r2SCAN+U run on monoclinic MnNbO6V (space group Cm, monoclinic) finished: highest phonon frequency = 906 cm-1, highest longitudinal phonon frequency at gamma = 906 cm-1, mean phonon frequency = 376 cm-1, Debye temperature of the mean phonon frequency = 721 K, widest phonon gap = 16 cm-1, zero point energy = 69.9 meV/atom
r²SCAN run on MgHf2Ti (space group P4/mmm) finished: resistivity times mean free path along worst axis = 22.1 ×10⁻¹⁶ Ω m²
r²SCAN run on orthorhombic Ag4Si2Sn2Y3 (space group Immm, orthorhombic) finished: mean interband ε2 from 800 to 2500 nm = 21
r2SCAN+SOC run on tetragonal Cu2Ga2Y(100) slab (space group P4/nmm, tetragonal), 4.0 Å film finished: surface energy = 1.38 J/m²
r²SCAN run on HfNbGa2 (space group Amm2) finished: colour CIELAB (L*) = 74, colour CIELAB (a*) = 2, colour CIELAB (b*) = 5, colour CIELAB (C*) = 6
LAK run on tetragonal PSSc2 (space group P4/mmm, tetragonal) finished: density of states within about 0.4 eV of the Fermi level = 0.359 states/eV per atom
a learned potential run on amorphous germanium-antimony-sulfur (35 at.% Ge, 12 at.% Sb and 53 at.% S) finished: density = 3.616 g/cm³, number density = 38.185 atoms/nm³, mean coordination = 2.818
r²SCAN run on rhombohedral Ag6F12Pt (space group R-3, rhombohedral) finished: mean phonon frequency (Ag) = 101 cm-1, mean phonon frequency (Pt) = 186 cm-1, mean phonon frequency (F) = 245 cm-1
HSE run on monoclinic Br7Hf3Te (space group Cm, monoclinic) finished: sizes of the largest moments within atomic spheres (Hf) = 0.38 μB
HSE run on triclinic Cd2Hg2S3Se3Zn2 (space group P1, triclinic), P1 order with 75% unlike pairs finished: calculated band gap = 1.38 eV
r²SCAN run on MgCd2PClI2 (space group Pm) (remark: doubtful) finished: hole mass (harmonic mean over directions) = 0.464 m_e
r2SCAN+rVV10 run on P63/mmc TaS2(0001) on Fm-3m TaN(100) finished: work of separation = 1.79 J/m², shortest distance across = 2.56 Å, contact potential = 3.02 eV
r²SCAN run on rhombohedral O15Sc16 (space group R-3m, rhombohedral) finished: colour CIELAB (L*) = 92, colour CIELAB (a*) = 1, colour CIELAB (b*) = 7, colour CIELAB (C*) = 7
r2SCAN+rVV10 run on amorphous Ge23Sb18Se41Te18 (remark: a learned potential made the glass) finished: harmonic heat capacity (100 K) = 0.199 J/(g K), harmonic heat capacity (150 K) = 0.229 J/(g K), harmonic heat capacity (200 K) = 0.243 J/(g K), harmonic heat capacity (250 K) = 0.251 J/(g K), harmonic heat capacity (300 K) = 0.255 J/(g K), harmonic heat capacity (400 K) = 0.259 J/(g K)
HSE run on trigonal NbO8SrV2 (space group P-3m1, trigonal) finished: calculated gap of one spin = 4.50 eV
r2SCAN+rVV10 run on beta-OPb (space group Pbcm, orthorhombic) finished: density = 9.64 g/cm³, energy above competing phases = -193 meV/atom, cohesive energy = 4.24 eV/atom [observed: density = 9.641 g/cm³ (massicot, 300 K, X-ray cell volume), cohesive energy = 3.4134 eV per atom (yellow, 0 K)]
r2SCAN+rVV10 run on triclinic C21H14ClNO (space group P-1, triclinic) finished: electrons per atom (filled shells, C 2p) = 2.8, band centre from the valence band top (filled shells, C 2p) = -4.81 eV, electrons per atom (filled shells, H 1s) = 0.7, band centre from the valence band top (filled shells, H 1s) = -5.83 eV, electrons per atom (filled shells, O 2p) = 4.6, band centre from the valence band top (filled shells, O 2p) = -3.44 eV
r2SCAN+rVV10 run on tetragonal ClPrTe (space group P4/nmm, tetragonal) finished: mean on site force constant (Pr) = 100 N/m, mean on site force constant (Te) = 83 N/m, mean on site force constant (Cl) = 81 N/m
HSE run on tetragonal NpO4Rb2 (space group I4/mmm, tetragonal) finished: calculated band gap = 3.47 eV
PBEsol0 run on C6HF5O (space group Cc), -1% uniaxial strain along [100] finished: calculated band gap = 4.98 eV
HSE run on TaCo2Ga (space group Fm-3m), -3.6% biaxial strain in the (001) plane, other dimensions held finished: net magnetic moment = 0.50 μB per atom
r2SCAN+rVV10 run on P6_3/mmc K3Sb(0001) grown on Fm-3m Tl2PtCl6(111) finished: work of separation = 0.739 J/m², shortest distance across = 2.90 Å, interface dipole = -2.98 eV
r2SCAN+D4, from the Fermi surface run on trigonal AsTe2 (space group P-3m1, trigonal) finished: mean plasma frequency = 9.17 eV
r²SCAN run on Sr2Au3Al6 (space group P-62m) finished: bulk modulus = 75 GPa